Calculated properties

At the r2SCAN+rVV10 with HSE06 band edges level, Sb on Te's site in wurtzite ZnTe (space group P63mc) shows a number of unpaired electrons in the 0 charge state of 1 and a number of unpaired electrons in the -1 charge state of 0.00.
At the r2SCAN+rVV10 with HSE06 band edges level, a Fe-for-In substitution (Fe_{In}) in CuPt-ordered InAs0.5P0.5 (site 3a at 0 0 0.5) shows a number of unpaired electrons in the 0 charge state of 5 and a number of unpaired electrons in the -1 charge state of 4.
According to r2SCAN with HSE06 band edges, a Mo-for-vanadium substitution (Mo_{V}) in V2WO8 (space group Cm) (site 2a at 0.38 0 0.21) (remark: further charges may be stable) has a number of unpaired electrons in the +1 charge state of 0.00 and a number of unpaired electrons in the 0 charge state of 1.
According to r2SCAN with HSE06 band edges, a native Zr interstitial (Zr_{i}) in ordered Hf0.25Zr0.75O2 (space group P1) (remark: further charges may be stable) has a number of unpaired electrons in the +4 charge state of 0.00, a number of unpaired electrons in the +2 charge state of 0.00, a number of unpaired electrons in the +1 charge state of 1 and a number of unpaired electrons in the 0 charge state of 0.00.
According to r2SCAN with HSE06 band edges, Cs vacancy in CsMgH3 (space group R-3m) (site 3a at 0 0 0) (remark: further charges may be stable) has a number of unpaired electrons in the 0 charge state of 1 and a number of unpaired electrons in the -1 charge state of 0.00.
At the r2SCAN with HSE06 band edges level, N on O's site in monoclinic ZrO2 (space group P21/c) (site 4e at 0.43 0.17 0.66) (remark: further charges may be stable) shows a number of unpaired electrons in the +3 charge state of 0.00, a number of unpaired electrons in the +2 charge state of 1, a number of unpaired electrons in the +1 charge state of 0.00, a number of unpaired electrons in the 0 charge state of 1 and a number of unpaired electrons in the -1 charge state of 0.00.
According to r2SCAN+rVV10 with HSE06 band edges, a native Na interstitial (Na_{i}) in Na3DyCl6 (space group P21/c) (remark: further charges may be stable) has a number of unpaired electrons in the +1 charge state of 0.00 and a number of unpaired electrons in the 0 charge state of 1.
According to r2SCAN+rVV10 with HSE06 band edges, Sn on Sb's site in příbramite (CuSbSe2) (space group Pnma) has a number of unpaired electrons in the 0 charge state of 1 and a number of unpaired electrons in the -1 charge state of 0.00.
According to r2SCAN with HSE06 band edges, a P antisite on the S site (P_{S}) in CdGaPS (space group R3m) (remark: further charges may be stable) has a number of unpaired electrons in the 0 charge state of 1 and a number of unpaired electrons in the -1 charge state of 0.00.
According to r2SCAN with HSE06 band edges, the Cu interstitial (Cu_{i}) in celestine (SrSO4) has a number of unpaired electrons in the +2 charge state of 1, a number of unpaired electrons in the +1 charge state of 0.00 and a number of unpaired electrons in the -1 charge state of 0.00.
At the r2SCAN with HSE06 band edges level, a Mg monovacancy (V_{Mg}) in β-MgMoO4 (site 4g at 0 0.18 0) (remark: further charges may be stable) shows a number of unpaired electrons in the +3 charge state of 1, a number of unpaired electrons in the +2 charge state of 2, a number of unpaired electrons in the 0 charge state of 0.00, a number of unpaired electrons in the -1 charge state of 1 and a number of unpaired electrons in the -2 charge state of 0.00.
According to r2SCAN+rVV10 with HSE06 band edges, a Te monovacancy (V_{Te}) in ordered Sn0.5Ge0.5Te (space group R3m) (site 3a at 0 0 0.78) (remark: further charges may be stable) has a number of unpaired electrons in the +1 charge state of 1 and a number of unpaired electrons in the 0 charge state of 0.00.